Computed values

Q: What does r2SCAN+rVV10 give for ordered K0.5Na1.5O (R-3m)?
A: The net magnetic moment is 0.00 μB/atom.